Calculated properties

PET-OMat-S (machine-learned potential) run on B2 RuTa [#221] finished: cell volume = 31.89 Å³, number of formula units Z = 1
GGA-PBEsol run on orthorhombic ZrO2 [#61] finished: unit cell volume = 316.6 Å³, number of atoms in the cell = 24, volume per atom = 13.19 Å³
HSE run on L12 Pd3Cr [#221] (remark: not the ground state) finished: unit cell volume (4 atoms) = 60.06 Å³, volume per atom = 15.01 Å³
LDA run on AlB2-type ZrB2 finished: volume of the conventional unit cell = 29.70 Å³, number of formula units Z = 1
rev-vdW-DF2 run on monoclinic In2PdLa2 [#12] finished: unit-cell volume = 579.7 Å³, number of atoms in the cell = 20
r²SCAN run on PdPtBe2 [P4/mmm] finished: unit cell volume (Z = 1) = 44.96 Å³, volume per atom = 11.24 Å³
r²SCAN run on Na2Pd3Si5 [Ibam] finished: conventional cell volume (40 atoms) = 672.8 Å³, volume per atom = 16.82 Å³
r²SCAN run on monoclinic Li3YB2O6 [#14] finished: unit cell volume (48 atoms) = 490.1 Å³
PET-OMat-S (machine-learned potential) run on TiCrMn2Rh12 [I4/mmm] finished: volume of the unit cell (32 atoms) = 434.8 Å³, volume per atom = 13.59 Å³
r2SCAN+rVV10 run on cubic Cs2GeCl6 [#225] finished: volume of the unit cell (36 atoms) = 1043 Å³
MACE-MPA-0 (machine-learned potential) run on tetragonal Pd6ScMg [#123] finished: unit cell volume (8 atoms) = 129.5 Å³
r²SCAN run on rhombohedral Zn4MgS5 [#160] finished: conventional cell volume (hexagonal axes) = 605.0 Å³, number of formula units Z = 3